First-principles data

Y2CoGe4 in Amm2; r2SCAN; cell volume 268.2 Å³; number of formula units Z 2
monoclinic ordered Sn0.1Ge0.1Si0.8C in Pm, no. 6; PBEsol; cell volume 221.4 Å³; number of atoms in the cell 20
ReO3-type TiF3; PBEsol; cell volume (4 atoms) 59.47 Å³
rhombohedral CdMnO2 in R3m, no. 160; PBE (remark: not the ground state); cell volume (hexagonal axes, Z = 3) 181.5 Å³; volume per atom 15.12 Å³
Ni2CuAg5Al2 in Pm; r2SCAN; cell volume (Z = 1) 150.9 Å³
tetragonal LaAgTa2O7 in I-4m2, no. 119; SevenNet-l3i5 (machine-learned potential); cell volume (22 atoms) 333.0 Å³
orthorhombic V3Pb in Cmcm, no. 63; PBEsol; cell volume 250.5 Å³; number of formula units Z 4
tetragonal TlAlPo2 in I4/mcm, no. 140; vdW-DF-cx; cell volume 522.4 Å³; number of atoms in the cell 16
orthorhombic MoCo2B4 in Immm, no. 71; r2SCAN; cell volume (Z = 2) 113.4 Å³
monoclinic In3AlP3As in Cm, no. 8; PBEsol; cell volume 394.5 Å³; number of formula units Z 2; volume per atom 24.65 Å³
orthorhombic AtCl3 in Cmc21, no. 36; r2SCAN+D3(BJ); cell volume 498.8 Å³; number of atoms in the cell 16; volume per atom 31.17 Å³
hexagonal YRh3Al2 in P6/mmm, no. 191; r2SCAN; cell volume (Z = 1) 100.3 Å³; volume per atom 16.71 Å³
monoclinic RbLiUCl5 in C2/c, no. 15; r2SCAN+U; cell volume (32 atoms) 1040 Å³; volume per atom 32.50 Å³
CdSnGeZnO4 in Pm; PBEsol; cell volume 112.6 Å³; number of formula units Z 1; volume per atom 14.08 Å³
tetragonal TlAg2AsSe4 in I-42m, no. 121; r2SCAN+rVV10; cell volume (Z = 2) 413.8 Å³; volume per atom 25.86 Å³
monoclinic WMoO3N in Pc, no. 7; r2SCAN; cell volume (12 atoms) 137.2 Å³